cubic CoGaNiRu in F-43m
functional: PBEsol+DMFT
Sommerfeld constant: 30.704 mJ/(mol K²)

skutterudite EuFe4P12
functional: r²SCAN
energy above the convex hull: 0.0 meV/atom
atomization energy per atom: 4.14 eV/atom
DOS at EF: 0.22 per eV per atom
bare Sommerfeld coefficient: 9.0 mJ/(mol K²)
ρ: 5.25 g/cm³

orthorhombic CaCuMg14O16 in Pmmm
functional: r²SCAN
heat capacity at constant volume (50 K): 22 J/(mol K)
heat capacity at constant volume (100 K): 157 J/(mol K)
heat capacity at constant volume (200 K): 451 J/(mol K)
heat capacity at constant volume (298 K): 602 J/(mol K)
heat capacity at constant volume (600 K): 739 J/(mol K)
heat capacity at constant volume (1000 K): 778 J/(mol K)

monoclinic As4Ba3Mg2 in C2/m
functional: r2SCAN+rVV10
vibrational contribution to the entropy at 50 K: 51.3 J/(mol K)
vibrational contribution to the entropy at 100 K: 140.4 J/(mol K)
vibrational contribution to the entropy at 200 K: 269.1 J/(mol K)
vibrational contribution to the entropy at 298 K: 352.8 J/(mol K)
vibrational contribution to the entropy at 600 K: 505.8 J/(mol K)
vibrational contribution to the entropy at 1000 K: 620.1 J/(mol K)

rhombohedral Ga4Rh3 in R-3m
functional: r²SCAN
energy above the convex hull: 33 meV/atom
atomization energy per atom: 4.59 eV/atom
DOS at EF: 0.45 per eV per atom
bare Sommerfeld coefficient: 7.49 mJ/(mol K²)
ρ: 9.42 g/cm³

orthorhombic RhV in Cmmm
functional: r²SCAN
energy above the convex hull: 0.0 meV/atom
atomization energy per atom: 5.50 eV/atom
DOS at EF: 0.46 per eV per atom
bare Sommerfeld coefficient: 2.16 mJ/(mol K²)
ρ: 9.51 g/cm³

tetragonal MnN2Ni in I-42d
functional: r²SCAN
energy above the convex hull: 139 meV/atom
atomization energy per atom: 4.53 eV/atom
DOS at EF: 0.38 per eV per atom
bare Sommerfeld coefficient: 3.56 mJ/(mol K²)
ρ: 5.74 g/cm³

1T-Se2V, -1% uniaxial strain along [0001]
functional: PBEsol+DMFT
Sommerfeld constant: 11.979 mJ/(mol K²)

tetragonal PbPd5Si in P4/mmm
functional: r²SCAN
energy above the convex hull: 0.0 meV/atom
atomization energy per atom: 4.50 eV/atom
DOS at EF: 0.15 per eV per atom
bare Sommerfeld coefficient: 2.38 mJ/(mol K²)
ρ: 11.27 g/cm³
formation energy per atom including spin-orbit coupling: -0.485 eV/atom

monoclinic FLa6N5 in C2/m
functional: r²SCAN
energy above the convex hull: 0.0 meV/atom
atomization energy per atom: 5.87 eV/atom
DOS at EF: 0.25 per eV per atom
bare Sommerfeld coefficient: 7.1 mJ/(mol K²)
ρ: 6.92 g/cm³

cubic Ba4Bi3MnO12 in Im-3m
functional: r²SCAN
energy above the convex hull: 70 meV/atom
atomization energy per atom: 4.70 eV/atom
DOS at EF: 0.05 per eV per atom
bare Sommerfeld coefficient: 2.2 mJ/(mol K²)
ρ: 7.71 g/cm³
formation energy per atom including spin-orbit coupling: -2.009 eV/atom

Rh2Sc3, film, in (0001) orientation,, about 11 Å thick
functional: PBEsol+DMFT
Sommerfeld constant: 9.375 mJ/(mol K²)

Sr6Sb2AsP in P21/c
functional: r2SCAN+rVV10
heat capacity at constant volume (50 K): 123 J/(mol K)
heat capacity at constant volume (100 K): 196 J/(mol K)
heat capacity at constant volume (200 K): 233 J/(mol K)
heat capacity at constant volume (298 K): 242 J/(mol K)
heat capacity at constant volume (600 K): 247 J/(mol K)
heat capacity at constant volume (1000 K): 249 J/(mol K)

trigonal NbTa2(10-10) surface in P-3m1, 4.0 Å film
functional: PBEsol+DMFT
Sommerfeld constant: 14.445 mJ/(mol K²)

orthorhombic Sc5Y2Zr in Pbam
functional: r²SCAN
energy above the convex hull: 111 meV/atom
atomization energy per atom: 4.15 eV/atom
DOS at EF: 1.29 per eV per atom
bare Sommerfeld coefficient: 24.24 mJ/(mol K²)
ρ: 3.84 g/cm³

monoclinic Bi2O6ZnZr in P2_1/c
functional: PET-MAD, harmonic, at constant volume, on a structure that the potential relaxed and DFT didn't
harmonic vibrational heat capacity at T = 298 K using a machine-learning force field (MLFF): 211 J/(mol K)

Sn3Sb2Se6 in P-3
functional: r2SCAN+rVV10
energy above the convex hull: 96 meV/atom
atomization energy per atom: 3.22 eV/atom
DOS at EF: 0.02 per eV per atom
bare Sommerfeld coefficient: 0.7 mJ/(mol K²)
ρ: 5.56 g/cm³
formation energy per atom including spin-orbit coupling: -0.287 eV/atom

orthorhombic AgS3Ta in Cmcm
functional: PBEsol
lowest optical-branch frequency at the BZ center (negative for an imaginary mode): 27.05 cm^-1
mean linear thermal expansivity at 300 K: 7.967 ppm/K
Gruneisen gamma at 300 K: 1.060
heat capacity at 300 K under constant pressure: 112.95 J/(mol K)
S(298.15 K): 155.15 J/(mol K)

triclinic GeS5Sc2 in P-1
functional: a learned potential, quasi-harmonic to first order, at constant pressure, without any electrons' part, on a structure that the potential relaxed and DFT didn't
heat capacity at constant pressure at 300 K by a learned potential: 177.6 J/(mol K)

InNb6Te8 in P-6
functional: r²SCAN
energy above the convex hull: 23 meV/atom
atomization energy per atom: 4.45 eV/atom
DOS at EF: 0.34 per eV per atom
bare Sommerfeld coefficient: 12.0 mJ/(mol K²)
ρ: 7.56 g/cm³
formation energy per atom including spin-orbit coupling: -0.498 eV/atom

cubic AlCoHfIr in F-43m
functional: r²SCAN
energy above the convex hull: 0.0 meV/atom
atomization energy per atom: 6.32 eV/atom
DOS at EF: 0.27 per eV per atom
bare Sommerfeld coefficient: 2.52 mJ/(mol K²)
ρ: 12.79 g/cm³
formation energy per atom including spin-orbit coupling: -0.866 eV/atom

melt-quenched amorphous Hf–Zr–O–N (26.9 at.% Hf, 7.2 at.% Zr, 61.3 at.% O and 4.6 at.% N)
functional: r2SCAN+rVV10
remark: a learned potential made the glass
vibrational entropy at 300 K: 2.44 k_B per atom
zero-point vibrational energy: 67.5 meV/atom

orthorhombic CoGe3Sc in Cmmm
functional: PBEsol+DMFT at 600 K with a fixed double counting
relative DMFT spectral weight of the magnetic ions at the poorer gap edge (taken as 0 for no gap or a gap set by a wide band): 0.00 %
electronic heat capacity coefficient by DMFT: 7.65 mJ/(mol K²)

orthorhombic BiNi2Sb in Amm2
functional: PBEsol+DMFT
Sommerfeld constant: 6.676 mJ/(mol K²)

V2Co3Ni in C2
functional: PBEsol+DMFT
Sommerfeld constant: 35.976 mJ/(mol K²)

La2TaIr4Si3 in P-4m2
functional: r²SCAN
energy above the convex hull: 13 meV/atom
atomization energy per atom: 6.85 eV/atom
DOS at EF: 0.70 per eV per atom
bare Sommerfeld coefficient: 16.5 mJ/(mol K²)
ρ: 11.92 g/cm³
formation energy per atom including spin-orbit coupling: -1.017 eV/atom

tetragonal ordered PtSe0.25S0.75 in P-4m2
functional: r²SCAN
heat capacity at constant volume (50 K): 12.4 J/(mol K)
heat capacity at constant volume (100 K): 25.0 J/(mol K)
heat capacity at constant volume (200 K): 38.8 J/(mol K)
heat capacity at constant volume (298 K): 44.0 J/(mol K)
heat capacity at constant volume (600 K): 48.2 J/(mol K)
heat capacity at constant volume (1000 K): 49.4 J/(mol K)

monoclinic NiPdSc3 in P2_1/m
functional: r²SCAN
energy above the convex hull: 38 meV/atom
atomization energy per atom: 4.71 eV/atom
DOS at EF: 0.90 per eV per atom
bare Sommerfeld coefficient: 10.65 mJ/(mol K²)
ρ: 5.24 g/cm³

tetragonal Hg2MgZr in P4/mmm
functional: r²SCAN
energy above the convex hull: 0.0 meV/atom
atomization energy per atom: 2.34 eV/atom
DOS at EF: 0.53 per eV per atom
bare Sommerfeld coefficient: 5.00 mJ/(mol K²)
ρ: 10.4 g/cm³
formation energy per atom including spin-orbit coupling: -0.317 eV/atom

orthorhombic BaIn3Pd2 in Cmcm, element: In
functional: r2SCAN, harmonic
first phonon band gap edge ratio from r2SCAN (upper/lower, 1 when there is no gap): 1
ZPVE (r²SCAN): 19.4 meV/atom
S_vib(298 K, r2SCAN): 268.8 J/(mol K)
average vibrational frequency of In (r2SCAN): 109 cm^-1
average force constant of the In atoms from the r2SCAN meta-GGA: 96 N/m
one-dimensional root-mean-square displacement of indium at 0 K from r2SCAN: 0.0413 Å

orthorhombic AlTaTi2 in Cmcm
functional: r²SCAN
energy above the convex hull: 11 meV/atom
atomization energy per atom: 5.50 eV/atom
DOS at EF: 0.63 per eV per atom
bare Sommerfeld coefficient: 5.96 mJ/(mol K²)
ρ: 7.55 g/cm³
formation energy per atom including spin-orbit coupling: -0.270 eV/atom

Zr3Te in Pm-3n
functional: r²SCAN
lowest optical-branch frequency at the BZ center (negative for an imaginary mode): 91.37 cm^-1
mean linear thermal expansivity at 300 K: 12.17 ppm/K
Gruneisen gamma at 300 K: 2.016
heat capacity at 300 K under constant pressure: 102.28 J/(mol K)
S(298.15 K): 163.20 J/(mol K)